First-principles data

Ti2Al (P63/mmc) by r²SCAN → worst-axis ρ_0λ 15.5 ×10⁻¹⁶ Ω m²
Ag₁₂AlZn₃ (#123) by r²SCAN → worst-axis ρ_0λ 11.3 ×10⁻¹⁶ Ω m²
La₅Mg₄Y (#123) by r²SCAN → worst-axis ρ_0λ 85.2 ×10⁻¹⁶ Ω m², current spin polarisation P 11 %
CoLa₆NiSn₂ (#139) by r²SCAN → worst-axis ρ_0λ 44.6 ×10⁻¹⁶ Ω m²
GaIn₂Sr₂ (#12) by r²SCAN → worst-axis ρ_0λ 81.7 ×10⁻¹⁶ Ω m²
IrNiPtTi (#47) by r²SCAN → worst-axis ρ_0λ 23.6 ×10⁻¹⁶ Ω m², current spin polarisation P -30 %
LaMgSi (#129) by r²SCAN → worst-axis ρ_0λ 64.9 ×10⁻¹⁶ Ω m², current spin polarisation P 30 %
AgPt₈Sr₃ (#160) by r²SCAN → worst-axis ρ_0λ 15.1 ×10⁻¹⁶ Ω m²
BaCu₃Te₃ (#176) by r2SCAN+rVV10 → worst-axis ρ_0λ 59.8 ×10⁻¹⁶ Ω m²
CoIr₂Sc₄ (#166) by r²SCAN → worst-axis ρ_0λ 26.7 ×10⁻¹⁶ Ω m²
Cu₂La₃Rh₂Si₄ (#71) by r²SCAN → worst-axis ρ_0λ 18.4 ×10⁻¹⁶ Ω m²
Au₂La₃Mg₃Pt (#189) by r²SCAN → worst-axis ρ_0λ 17.4 ×10⁻¹⁶ Ω m²
ErInRh (#189) by r²SCAN → worst-axis ρ_0λ 25.3 ×10⁻¹⁶ Ω m²
BGaLaNi₃ (#191) by r²SCAN → worst-axis ρ_0λ 21.8 ×10⁻¹⁶ Ω m²
Cu₃YZn (#107) by r²SCAN → worst-axis ρ_0λ 11.8 ×10⁻¹⁶ Ω m²
In₄NiPd (#140) by r²SCAN → worst-axis ρ_0λ 14.7 ×10⁻¹⁶ Ω m²